Calculated properties

When MgHg$_{2}$ in I4/mmm, no. 139 is calculated with r2SCAN, the vibrational free energy (50 K) is 14 meV/atom, the vibrational free energy (100 K) is 4 meV/atom, the vibrational free energy (200 K) is -32 meV/atom, the vibrational free energy (298 K) is -80 meV/atom, the vibrational free energy (600 K) is -270 meV/atom and the vibrational free energy (1000 K) is -583 meV/atom.
We ran r²SCAN+rVV10 on Hg2Ge2As3P in C2 and found that its vibrational free energy (50 K) is 29 meV/atom, its vibrational free energy (100 K) is 23 meV/atom, its vibrational free energy (200 K) is -1 meV/atom, its vibrational free energy (298 K) is -36 meV/atom, its vibrational free energy (600 K) is -185 meV/atom and its vibrational free energy (1000 K) is -442 meV/atom.
When Ta$_{3}$B$_{4}$ in Immm, no. 71 is calculated with r2SCAN, the vibrational free energy (50 K) is 77 meV/atom, the vibrational free energy (100 K) is 76 meV/atom, the vibrational free energy (200 K) is 68 meV/atom, the vibrational free energy (298 K) is 54 meV/atom, the vibrational free energy (600 K) is -23 meV/atom and the vibrational free energy (1000 K) is -179 meV/atom.
When GaRuF$_{6}$ in R-3, no. 148 is calculated with r2SCAN, the vibrational free energy (50 K) is 57 meV/atom, the vibrational free energy (100 K) is 56 meV/atom, the vibrational free energy (200 K) is 46 meV/atom, the vibrational free energy (298 K) is 28 meV/atom, the vibrational free energy (600 K) is -66 meV/atom and the vibrational free energy (1000 K) is -246 meV/atom.
We ran r²SCAN+U on ZnVO$_{3}$ in Cmcm, no. 63 and found that its vibrational free energy (50 K) is 69 meV/atom, its vibrational free energy (100 K) is 68 meV/atom, its vibrational free energy (200 K) is 58 meV/atom, its vibrational free energy (298 K) is 41 meV/atom, its vibrational free energy (600 K) is -46 meV/atom and its vibrational free energy (1000 K) is -216 meV/atom.
When BiCu$_{2}$O$_{4}$ in I4$_{1}$/a, no. 88 is calculated with r2SCAN, the vibrational free energy (50 K) is 58 meV/atom, the vibrational free energy (100 K) is 56 meV/atom, the vibrational free energy (200 K) is 44 meV/atom, the vibrational free energy (298 K) is 25 meV/atom, the vibrational free energy (600 K) is -72 meV/atom and the vibrational free energy (1000 K) is -258 meV/atom.
When AgCo2F6 in P-1 is calculated with r²SCAN+U, the vibrational free energy (50 K) is 44 meV/atom, the vibrational free energy (100 K) is 42 meV/atom, the vibrational free energy (200 K) is 28 meV/atom, the vibrational free energy (298 K) is 5 meV/atom, the vibrational free energy (600 K) is -106 meV/atom and the vibrational free energy (1000 K) is -311 meV/atom.
When MgAgSb (magnesium silver antimonide) in F-43m, no. 216 is calculated with r²SCAN+rVV10, the vibrational free energy (50 K) is 23 meV/atom, the vibrational free energy (100 K) is 17 meV/atom, the vibrational free energy (200 K) is -8 meV/atom, the vibrational free energy (298 K) is -44 meV/atom, the vibrational free energy (600 K) is -200 meV/atom and the vibrational free energy (1000 K) is -466 meV/atom.
When filled skutterudite ThRu$_{4}$P$_{12}$ is calculated with r2SCAN, the vibrational free energy (50 K) is 54 meV/atom, the vibrational free energy (100 K) is 53 meV/atom, the vibrational free energy (200 K) is 44 meV/atom, the vibrational free energy (298 K) is 27 meV/atom, the vibrational free energy (600 K) is -66 meV/atom and the vibrational free energy (1000 K) is -245 meV/atom.
We ran r2SCAN on BaSnTeO6 in P312 and found that its vibrational free energy (50 K) is 67 meV/atom, its vibrational free energy (100 K) is 65 meV/atom, its vibrational free energy (200 K) is 55 meV/atom, its vibrational free energy (298 K) is 37 meV/atom, its vibrational free energy (600 K) is -54 meV/atom and its vibrational free energy (1000 K) is -228 meV/atom.
We ran r²SCAN+rVV10 on CaZn(TeO3)2 in C2/c and found that its vibrational free energy (50 K) is 59 meV/atom, its vibrational free energy (100 K) is 56 meV/atom, its vibrational free energy (200 K) is 42 meV/atom, its vibrational free energy (298 K) is 20 meV/atom, its vibrational free energy (600 K) is -84 meV/atom and its vibrational free energy (1000 K) is -279 meV/atom.
We ran r2SCAN on SrPdCd$_{2}$ in Cmcm, no. 63 and found that its vibrational free energy (50 K) is 16 meV/atom, its vibrational free energy (100 K) is 9 meV/atom, its vibrational free energy (200 K) is -22 meV/atom, its vibrational free energy (298 K) is -64 meV/atom, its vibrational free energy (600 K) is -239 meV/atom and its vibrational free energy (1000 K) is -531 meV/atom.
When Y2Zr2N3 in C2/m is calculated with r2SCAN, the vibrational free energy (50 K) is 54 meV/atom, the vibrational free energy (100 K) is 53 meV/atom, the vibrational free energy (200 K) is 43 meV/atom, the vibrational free energy (298 K) is 25 meV/atom, the vibrational free energy (600 K) is -70 meV/atom and the vibrational free energy (1000 K) is -253 meV/atom.
When GaSbO$_{4}$ (gallium antimonate) in P2$_{1}$/c, no. 14 is calculated with r2SCAN, the vibrational free energy (50 K) is 75 meV/atom, the vibrational free energy (100 K) is 75 meV/atom, the vibrational free energy (200 K) is 68 meV/atom, the vibrational free energy (298 K) is 54 meV/atom, the vibrational free energy (600 K) is -21 meV/atom and the vibrational free energy (1000 K) is -175 meV/atom.
When Ba2CaSi4B2O14 in I-42m is calculated with r2SCAN, the vibrational free energy (50 K) is 95 meV/atom, the vibrational free energy (100 K) is 94 meV/atom, the vibrational free energy (200 K) is 86 meV/atom, the vibrational free energy (298 K) is 73 meV/atom, the vibrational free energy (600 K) is 1 meV/atom and the vibrational free energy (1000 K) is -145 meV/atom.
We ran r2SCAN on Cu3TaTeSe3 in R3m and found that its vibrational free energy (50 K) is 26 meV/atom, its vibrational free energy (100 K) is 21 meV/atom, its vibrational free energy (200 K) is -2 meV/atom, its vibrational free energy (298 K) is -35 meV/atom, its vibrational free energy (600 K) is -183 meV/atom and its vibrational free energy (1000 K) is -438 meV/atom.